Task: estimate the r2SCAN meta-GGA result for Hf₂GaN in P6₃/mmc (uniaxial strain ε = +1% along [11̄00]).
Answer: D(E) averaged from about 0.2 eV below to about 0.2 eV above EF 0.289 states/eV per atom, strain energy 1.211 meV/atom and applied uniaxial stress (σ > 0 for tension) 2.561 GPa

Q: What does r2SCAN+U give for dicalcium cuprate in Immm?
A: The ΔEf is -2.48 eV per atom.

Q: What does r2SCAN+rVV10 give for AlReCl8 in Cmcm?
A: The average Bader volume per Al atom is 4.6 Å^3, the average Bader volume per Re atom is 12.8 Å^3 and the average Bader volume per Cl atom is 30.0 Å^3.

Q: What does HSE06 with independent particles give for MgS₂ in Pa3̄ (wavelength: 193)?
A: The optical absorption coefficient at 193 nm (HSE06 bands) is 25.15 per μm, the electronic contribution to the relative permittivity from HSE06 bands at the independent-particle level is 5.03 and the Vd (HSE06 bands) is 21.1.

Q: What does HSE06 hybrid DFT give for ThVO₃N in C2/m?
A: The ΔEf is -2.77 eV per atom.

Q: What does r2SCAN+D4 give for AgAlSiS₄ in I4̄?
A: The static dielectric constant κ is 7.3.

Task: estimate the r2SCAN + SOC result for Mg₂AlSbO₆ in R3.
Answer: spin-splitting energy ΔE (VB) 7 meV and spin-orbit-induced spin splitting in the conduction band 0.00 meV

Task: estimate the r2SCAN+rVV10 result for C10H14B2Cl4N2O4Pt in P-1.
Answer: average Bader volume per N atom 13.4 Å^3, average Bader volume per H atom 4.1 Å^3, average Bader volume per Pt atom 21.4 Å^3, average Bader volume per B atom 2.0 Å^3, average Bader volume per C atom 10.8 Å^3 and average Bader volume per O atom 18.5 Å^3

Q: What does r2SCAN meta-GGA give for Pd₆AuSb₂ in C2/m?
A: The density of states at the Fermi level is 0.42 per eV per atom.

Task: estimate the r2SCAN meta-GGA result for HfVN in P4/nmm.
Answer: resistivity × MFP, worst axis 13.9 ×10⁻¹⁶ Ω m²

Task: estimate the r2SCAN and r2SCAN+rVV10 result for Pb3O2(SO4) in P21/m.
Answer: highest infrared-active longitudinal optical mode frequency 1182 cm⁻¹

Task: estimate the r2SCAN + SOC result for C₇H₇N₅ in P2₁/c.
Answer: electronic band gap at the r2SCAN+SOC level 2.66 eV

Task: estimate the MACE-MPA-0+D3(BJ) (machine-learned potential) result for α-antimony telluride.
Answer: softest optical mode frequency at q = 0 (negative if unstable) 55.86 cm⁻¹

Q: What does HSE06 + SOC give for CB electrons in TlHg₅Cl₁₁ in C2/m?
A: The Seebeck coefficient α for a doping density of 1e+18/cm³ at 900 K is -589 μV K⁻¹, the Seebeck coefficient α for a doping density of 1e+19/cm³ at 900 K is -392 μV K⁻¹ and the Seebeck coefficient α for a doping density of 1e+20/cm³ at 900 K is -202 μV K⁻¹.

Task: estimate the r2SCAN shifted to the HSE06 gap result for BiCuNiSe₃ in P2₁2₁2₁.
Answer: refractive index in the long-wavelength limit 4.30, ε_inf 18.5, n at 589 nm 4.51, static electronic birefringence 0.259, birefringence at 589 nm 0.486 and direct-transition absorption onset at α = 1 × 10⁴ cm⁻¹ 1.22 eV

Q: What does r2SCAN meta-GGA give for Ta2Rh2Pt in C2/m?
A: The resistivity × MFP, worst axis is 15.4 ×10⁻¹⁶ Ω m².